Simulation summary

Calculations on BaCuO2(O2) (#2) (at 300 K) with r2SCAN meta-GGA yield a phonon thermal conductivity along the a axis of 2.5 W m-1 K-1, a κph ∥ b of 2.8 W m-1 K-1 and a κ_lat (c axis) of 2.4 W m-1 K-1.

Calculations on Cr2(PO4)(P2O7) (#15) (at 300 K) with r²SCAN+U yield a phonon thermal conductivity along the a axis of 5.1 W m-1 K-1, a κph ∥ b of 4.6 W m-1 K-1 and a κ_lat (c axis) of 6.6 W m-1 K-1.